Formula & Space group & Functional & Result \\
\hline
Bi$_2$TeO$_6$ & P2$_1$/c, monoclinic & r2SCAN & S$_{vib}$ at 50 K 29.7 J/(mol K); S$_{vib}$ at 100 K 72.9 J/(mol K); S$_{vib}$ at 200 K 148.5 J/(mol K); S$_{vib}$ at 298 K 211.5 J/(mol K); S$_{vib}$ at 600 K 347.4 J/(mol K); S$_{vib}$ at 1000 K 456.3 J/(mol K) \\
VCr$_2$O$_6$ & Pbcn, orthorhombic & r2SCAN+U & energy above the convex hull 48 meV/atom; total density of states (TDOS) at E$_F$ 0.08 per eV per atom; γ$_{band}$ 1.62 mJ/(mol K²); ρ 4.85 g/cm³ \\
Co2PtNi & P4/mmm & PBEsol+DMFT & Sommerfeld coefficient γ 100.36 mJ/(mol K²) \\
Ni$_6$Pd$_2$Co & C2/m, monoclinic & PBEsol+DMFT & Sommerfeld coefficient γ 223.83 mJ/(mol K²) \\